vacancy-ordered double perovskite Cl6Cs2Sn was studied in r²SCAN+rVV10, where its B/G equals 1.81, its speed of longitudinal sound waves equals 2.72 km s⁻¹, its shear wave velocity equals 1.53 km s⁻¹, its average sound velocity equals 1.70 km s⁻¹, its Debye characteristic temperature equals 163 K and its minimum lattice thermal conductivity equals 0.33 W/mK.
Co4HfNbSi4 (Cmmm, #65) was studied in v2-sregTM, where its electronic DOS in a window of about ±0.2 eV centered on the Fermi energy equals 0.445 states/eV per atom.
glassy Si0.67Al0.33O0.98N0.57 was studied in r²SCAN+rVV10 (remark: a learned potential made the glass), where its ρ equals 2.85 g/cm³.
Within r²SCAN, Ag5Al4Ga2 (C2/m, #12) is found to have an electron occupation of the 3p subshell per aluminum atom of 2.3 and an Al 3p-band center vs. E_F (occupied states) of -4.19 eV.
Within r²SCAN+rVV10, Au3Mn2 (I4/mmm, #139) is found to have a net magnetization of 0.0 μB per atom.
Within r²SCAN+rVV10, Ag3AsF8 (C222, #21) is found to have an n-type DOS effective mass of 0.72 m_0, a conduction band effective density of states N_c at 300 K of 1.5e+19 per cm³, a spacing of the two lowest CBs of 1.67 eV, a hole effective mass m_p* of 7.4 m_0, a density of states effective mass of holes of 9.7 m_0 and a N_v at 300 K of 7.6e+20 per cm³.
AuGe3Pd4Sr2 (P-4m2, #115) was studied in r²SCAN, where its electronic density of states at the Fermi level N(E_F) equals 0.45 per eV per atom.
Within r²SCAN, AgCaInSr (F-43m, #216) is found to have a nearest-neighbour Ca–Ag distance of 3.36 Å, a nearest-neighbour Sr–Ag distance of 3.36 Å and a nearest-neighbour Sr–In distance of 3.36 Å.
The point defect Li_Zn in MgSe2Zn (Pmn21, #31) was studied in DD-RSH-CAM (remark: further charges may be stable), where its acceptor ionization energy (0/1-) equals 0.54 eV and its acceptor level (0/1-) below E_c equals 3.27 eV.
orthorhombic Br3CsPb (+1% uniaxial strain along [001]) was studied in MACE-MPA-0 (machine-learned potential), where its strain energy equals 0.161 meV per atom and its σ (uniaxial, tension positive) equals 0.133 GPa.
Within r²SCAN+SOC, hole transport in Al2S4Sn (Cccm, #66) is found to have a S at carrier concentration 1e+18 cm⁻³ and T = 900 K of 644 μV K⁻¹, a S at carrier concentration 1e+19 cm⁻³ and T = 900 K of 448 μV K⁻¹, a S at carrier concentration 1e+20 cm⁻³ and T = 900 K of 261 μV K⁻¹ and a S at carrier concentration 1e+21 cm⁻³ and T = 900 K of 97 μV K⁻¹.
Within r²SCAN+rVV10, LuBi3O4Cl4 (Amm2) is found to have a heat of formation of -2.0 eV/atom.
Cu2LiSn (P63/mmc, #194) was studied in r²SCAN, where its optical dielectric constant (real part, 633 nm) equals 1.6 and its imaginary permittivity ε″ at 633 nm equals 5.8.
Within r²SCAN, Ca7Ni4Sr (P1, #1) (+4.5% biaxial strain in the (100) plane, other dimensions held) is found to have an electronic DOS in a window of about ±0.4 eV centered on the Fermi energy of 0.826 states/eV per atom, a strain energy of 18.70 meV per atom and an average in-plane normal stress (+ tensile, − compressive) of 1.940 GPa.
SrAgAu2Zn (I-4m2) was studied in r²SCAN, where its unscreened Drude ħω_p equals 5.52 eV, its minimum Drude plasma frequency over polarization directions equals 5.41 eV, its energy of the lowest plasmon mode equals 7.40 eV, its localised surface plasmon Q factor (−ε_1/ε_2) for 633 nm light equals 1.4, its percentage of solar radiation absorbed by an opaque slab equals 29 % and its luminous transmittance T_lum for a 10 nm thin film equals 38 %.
Within r²SCAN+U, scaled to measurement, Ca4Nb2O9 (P21/c, #14) (ion: Mn2+) is found to have a photoluminescence (PL) emission energy of divalent manganese from r2SCAN with a Hubbard U correction of 1.68 eV.